We ran PET-OMAD-S (machine-learned potential) on CsCl-type RuSi (Pm-3m) and found that its average linear CTE at 300 K is 9.647 ppm/°C, its average Grüneisen parameter at 300 K is 2.412, its isobaric heat capacity Cp at T = 300 K is 45.32 J/(mol K) and its S at 298.15 K is 49.88 J/(mol K).
In experiments on Li (Im-3m), the standard entropy is 29.12 J/(mol K) (298.15 K). In experiments on Li (bcc, Im-3m), the linear thermal expansion coefficient is 47 10⁻⁶/K, the Grüneisen parameter is 0.9 and the heat capacity is 24.77 J/(mol K) (293.15 K). When face-centered cubic lithium (Li) is calculated with PET-OMAD-S (machine-learned potential), the average linear CTE at 300 K is 34.64 ppm/°C, the average Grüneisen parameter at 300 K is 0.751, the isobaric heat capacity Cp at T = 300 K is 23.13 J/(mol K) and the S at 298.15 K is 26.45 J/(mol K).